First-principles data

compound  space group  method  result
ordered CuIn0.5Ga1.5  P-4m2, no. 115  r2SCAN meta-GGA  bulk resistivity times mean free path along the axis where the product is largest 9.36 ×10⁻¹⁶ Ω m²
Br1 I1 Li1 Tl1  P63mc, no. 186  r2SCAN+rVV10  barycentre of the filled part of the Br 4p band referenced to the valence band edge Ev -1.69 eV